r2SCAN+rVV10 predicts that As3Se4 (space group R-3m, No. 166) has a volume of 22.7 Å³ per atom.
r2SCAN + SOC predicts that valence-band holes in La2Ti2O5Se2 (space group C2/m, No. 12) (remark: The undoped crystal's own electrons and holes change the coefficient by 10 μV/K or more up to 10¹⁸ per cm³ at 900 K, and the second set's often at heavier doping and lower temperature too. Those values hang on the gap, and on giving electrons and holes the same relaxation time. r2SCAN usually makes a gap too narrow. HSE06 gives these bands a gap of 1.50 eV) has a highest power factor over relaxation time (with a coefficient of at least 100 microvolt per K, 900 K) of 15 ×10¹⁰ W/(m K² s).
r2SCAN meta-GGA predicts that BaCo2P2 (space group P3221, No. 154) has a mean electron effective mass of 0.91 electron masses.
r2SCAN+rVV10 gives NaSrMo2O6 (space group P4/mmm, No. 123) (without spin polarization) a formation energy of -2.48 eV per atom.
r2SCAN with HSE06 band edges predicts that the point defect Mg_{Y} in Y2(CN2)3 (space group C2/m, No. 12) (remark: further charges may be stable) has a zero phonon line (electron capture at charge 0) of 2.53 eV, a relaxation energy (electron capture at charge 0) of 0.69 eV, a mean phonon energy (electron capture at charge 0) of 48 meV, a lower bound on the Huang Rhys factor (electron capture at charge 0) of 14.4, a classical barrier to nonradiative capture (electron capture at charge 0) of 1.22 eV and an emission peak if radiative (electron capture at charge 0) of 1.84 eV.
r2SCAN+rVV10 gives C6H5FeO5S (space group C2/c, No. 15) a nearest neighbours (H–C) of 1.08 Å, a nearest neighbours (C–O) of 1.15 Å, a nearest neighbours (Fe–C) of 1.76 Å and a nearest neighbours (C–S) of 1.83 Å.
phonons at Γ and the response to a field (r2SCAN) predicts that Ag2MgSiTe4 (space group I-42m, No. 121) has a static permittivity, as AMSET was given it of 9.9 and a polar phonon's effective energy of 27 meV.
r2SCAN meta-GGA gives Nd3Ni6Ga2 (space group Im-3m, No. 229) a bulk modulus of 98 GPa.
HSE06 hybrid DFT gives the C15H15Cl5Cu5N3S3(010) surface (space group Cm, No. 8) (H termination above H, CN, C2H2 and Cl, from the bulk band edges) a surface ionization energy of 3.74 eV.
r2SCAN meta-GGA predicts that SrMo2Ge2C (space group P4/mmm, No. 123) has a mean Bader charge (Sr) of 1.38 e, a mean Bader charge (Mo) of 0.75 e, a mean Bader charge (Ge) of -0.70 e and a mean Bader charge (C) of -1.46 e.
r2SCAN meta-GGA gives HfZnIn (space group P63/mmc) (remark: metallic, and in good metals electrons carry most of the heat) an electronic thermal conductivity by Wiedemann Franz at 300 K of 27 W/(m K), a bulk over shear modulus of 1.66, a longitudinal sound speed of 4.36 km/s, a transverse sound speed of 2.52 km/s, a mean sound speed of 2.80 km/s, a Debye temperature of 312 K and a minimum lattice thermal conductivity of 0.74 W/(m K).
r2SCAN+rVV10 predicts that TlYSe2 (space group R-3m, No. 166) has an electron density of states mass of 3.5 m_e, an effective density of conduction states at 300 K of 1.6e+20 per cm³, a distance to the next conduction band of 0.00 eV, a hole mass of 0.29 m_e, a hole density of states mass of 0.31 m_e and an effective density of valence states at 300 K of 4.3e+18 per cm³.
r2SCAN meta-GGA gives Ba2PbAs2O6 (space group R-3m, No. 166) an energy above hull of 80 meV/atom, a cohesive energy of 4.77 eV/atom, a density of 6.34 g/cm³ and a formation energy with spin-orbit coupling of -2.039 eV/atom.
r2SCAN with HSE06 band edges predicts that the point defect V_{B} in Ba3(BO3)P (space group P63/mmc, No. 194) (remark: further charges may be stable) has a transition level above valence band (-2/-3) of 1.02 eV and a transition level below conduction band (-2/-3) of 1.25 eV.
r2SCAN+rVV10 gives MoTe2 (space group P-6m2, No. 187) a layer electron affinity of 3.90 eV, a layer thickness between outermost nuclei of 3.59 Å, a layer strain when freed of -0.2 %, a layer spacing in the crystal of 7.18 Å and a shortest contact between layers of 4.08 Å.
r2SCAN with HSE06 band edges gives the point defect Cl_{O} in Ba4Hf3O10 (space group I4/mmm, No. 139) (Wyckoff site 4e at 0, 0, 0.21, growth conditions giving the lowest defect formation energy) a formation energy with Fermi level in mid gap of 0.19 eV.
r2SCAN+rVV10 gives tetragonal iridium oxide (110) deposited on rhombohedral GST124(0001) a shortest distance across of 2.04 Å and an interface dipole of 1.41 eV.
MS-PBEl predicts that Cs2H2Te (space group C2/c, No. 15) ((010)-plane biaxial strain: -1%) (remark: doubtful) has a hole mass (harmonic mean over directions) of 2.559 m_e.
r2SCAN with HSE06 band edges predicts that the point defect C_{O} in KTP-type RbTiO(PO4) (under growth conditions most conducive to the defect, on the 4a site at (0.11, 0.81, 0.53)) has a formation energy with Fermi level at valence band top (charge +4) of -8.15 eV, a formation energy with Fermi level at valence band top (charge +2) of -2.35 eV and a formation energy with Fermi level at valence band top (charge +1) of 0.54 eV.
r2SCAN+rVV10 gives WMoTe3Se (space group P3m1) (at 300 K) a cubic forces at classical thermal displacements percent of harmonic of 13, a four phonon percent of heat carrying phonons scattering of 3 and a tunnelling percent of conductivity of 0.00.
HSE06 hybrid DFT predicts that the Ba6SnNb4O18(0001) surface (space group R-3m, No. 166) (Ba termination above 3 O, from the bulk band edges) has a surface ionization energy of 5.90 eV.
r2SCAN+rVV10 shifted to the HSE06 gap gives RbMo2O2F9 (space group P2/c) a refractive index at 589 nm (at 7° from a) of 1.68, a refractive index at 589 nm (along b) of 1.70 and a refractive index at 589 nm (nearly perpendicular to the ab plane) of 1.80.
r2SCAN+rVV10 with HSE06 band edges gives Sb on Se's site in AgAuTeSe3 (space group P21/m) (site 4f at 0.06 0.01 0.29, in the growth that favours it most) a formation energy with Fermi level at valence band top (charge 0) of 1.05 eV, a formation energy with Fermi level at valence band top (charge -1) of 1.06 eV and a formation energy with Fermi level at valence band top (charge -2) of 1.95 eV.
r2SCAN shifted to the HSE06 gap predicts that Na8AmSi6O18 (space group R-3m, No. 166) has an onset of direct absorption at 1 per μm of 3.81 eV, a calculated onset above band gap of 0.94 eV, an onset of direct absorption at 10 per μm of 5.99 eV, a direct absorption at 589 nm of 0.00 per μm and an efficiency of an ideal solar cell 0.5 μm thick by direct absorption of 0.8 %.